Computed values

Formula  Symmetry  Case  Method  Remark  Result
Pt<sub>4</sub>La<sub>3</sub>Si<sub>2</sub>  C2/m, No. 12  -  r²SCAN  -  average net Bader charge per La atom 1.67 e; average net Bader charge per Pt atom -1.50 e; average net Bader charge per Si atom 0.49 e
PtPdCa<sub>2</sub>H<sub>8</sub>  C2/m, No. 12  -  TPSS  -  formation energy from the elements -0.4 eV atom⁻¹
SrMg2ZnIn  I4mm  -  r²SCAN  -  average net Bader charge per Sr atom 1.35 e; average net Bader charge per Mg atom 1.25 e; average net Bader charge per Zn atom -1.90 e; average net Bader charge per In atom -1.96 e
BiSnSr<sub>2</sub>N  P4/mmm, No. 123  -  r2SCAN+rVV10  -  Sr 4d PDOS at E<sub>F</sub> (states/eV/Sr atom) 0.12; Sn 5s PDOS at E<sub>F</sub> (states/eV/Sn atom) 0.051; Sn 5p PDOS at E<sub>F</sub> (states/eV/Sn atom) 0.46; Bi 6s PDOS at E<sub>F</sub> (states/eV/Bi atom) 0.040; Bi 6p PDOS at E<sub>F</sub> (states/eV/Bi atom) 0.11; N 2p PDOS at E<sub>F</sub> (states/eV/N atom) 0.26
ZnCoSc<sub>4</sub>  C2/c, No. 15  -  r²SCAN  -  magnitude of the Zn quadrupole coupling constant 10.1 MHz; highest Zn NQR frequency 2.92 MHz
Cr3Co2N  P4132  -  r²SCAN  metallic, and in good metals electrons carry most of the heat  B/G ratio 1.64; compressional wave velocity 6.60 km/s; speed of sound (transverse waves) 3.83 km/s; mean sound velocity v<sub>m</sub> 4.25 km/s; Debye temp. 571 K; κ<sub>L</sub>,min 1.6 W/(m K)
Ga<sub>3</sub>Y<sub>3</sub>Si<sub>2</sub>  Cmcm, No. 63  -  r²SCAN  -  interband ε<sub>2</sub> at 0.5 eV 56; interband ε<sub>2</sub> at 0.75 eV 41; interband ε<sub>2</sub> at 1 eV 27; interband ε<sub>2</sub> at 1.25 eV 21; interband ε<sub>2</sub> at 1.5 eV 20; interband ε<sub>2</sub> at 2 eV 20
Ba6Ir2Au  P-31m  -  r²SCAN  -  interband ε<sub>2</sub> at 3 eV 7.6; interband ε<sub>2</sub> at 5 eV 3.0
Ba3Mg7In4  C2/m  -  r²SCAN  -  electronic DOS at the Fermi energy 0.53 per eV per atom
CuYO<sub>3</sub>  Pnma, No. 62  (100) surface plane  r²SCAN  -  surface energy per unit area 1.2 J/m²
Ca2Ta2Ni11Pd  I4/mmm  -  MACE-MPA-0 (machine-learned potential)  -  K<sub>0</sub> 131 GPa
beta-PtI2  P21/c  -  r2SCAN+rVV10  -  per-atom electron population of the occupied Pt(5d) states 8.9; normalized first moment of the occupied Pt 5d projected density of states about the VBM -2.22 eV; per-atom electron population of the occupied I(5p) states 5.0; normalized first moment of the occupied I 5p projected density of states about the VBM -2.84 eV
TiHfC<sub>2</sub>  P4/mmm, No. 123  -  r²SCAN  -  volume per atom 11 Å³ per atom
Ga<sub>4</sub>Nb<sub>5</sub>  P6<sub>3</sub>/mcm, No. 193  -  r²SCAN  -  average phonon frequency of the Nb atoms 176 cm-1; average phonon frequency of the Ga atoms 189 cm-1
Pm-3m CoAl(100) on Fm-3m LaP(100)  -  -  r2SCAN+rVV10  -  shortest interatomic distance across the interface 2.14 Å; potential step due to the interface dipole 0.661 eV
AlRaO<sub>6</sub>I  P312, No. 149  -  DFT-LDA  -  θ<sub>D</sub> from the mean sound velocity 386.5 K
Y<sub>2</sub>RbCsSe<sub>4</sub>  P-6m2, No. 187  -  GGA-PBEsol  -  hole effective mass (harmonic mean over directions) 0.584 m₀; Voigt–Reuss–Hill shear modulus 23.27 GPa; VRH-averaged elastic modulus E 58.15 GPa; c<sub>11</sub> 68.40 GPa; c<sub>12</sub> 23.95 GPa
YBa<sub>3</sub>N<sub>3</sub>  P1, No. 1  -  r²SCAN  -  theoretical VBM–CBM gap 0.0 eV
BaPdP<sub>2</sub>O<sub>8</sub>  R-3, No. 148  absolute temperature 300 K  r²SCAN  -  third-order force as a percentage of the second-order force for classical thermal displacements 14; four-phonon scattering as a percentage of all scattering of heat-carrying phonons 10; off-diagonal contribution to lattice thermal conductivity in percent 6
monoclinic diterbium trioxide  -  -  r2SCAN shifted to the HSE06 gap  4f levels left out  direct absorption onset at α = 1 μm⁻¹ 5.80 eV; theoretical absorption edge offset above E<sub>g</sub> 0.31 eV; direct absorption onset at α = 10 μm⁻¹ 6.35 eV; direct-transition absorption coefficient α(589 nm) 0.00 per μm; theoretical maximum power conversion efficiency of a 0.5 μm thick solar cell from direct absorption 0.0 %
AlMgB<sub>4</sub>  P6/mmm, No. 191  -  r²SCAN  -  300 K resistivity of 8-nm-wide square nanowires calculated with the r²SCAN functional 17.3 uOhm cm
Mg<sub>2</sub>Hg<sub>2</sub>S<sub>3</sub>Te  Cm, No. 8  -  GGA-PBEsol  -  theoretical smallest direct gap 0.165 eV
Pt(111) (Fm-3m)/MoTe<sub>2</sub>(0001) (P6<sub>3</sub>/mmc)  -  -  r2SCAN+rVV10  this method failed a lab check: work of separation  work of separation W<sub>sep</sub> 1.30 J/m²
terbium oxysulfide (Tb<sub>2</sub>O<sub>2</sub>S)  P-3m1, No. 164  electrons  r2SCAN + SOC  -  Seebeck coefficient at 300 K and a carrier concentration of 1e+18 cm⁻³ -497 μV/K; Seebeck coefficient at 300 K and a carrier concentration of 1e+19 cm⁻³ -301 μV/K; Seebeck coefficient at 300 K and a carrier concentration of 1e+20 cm⁻³ -126 μV/K; Seebeck coefficient at 300 K and a carrier concentration of 1e+21 cm⁻³ -35 μV/K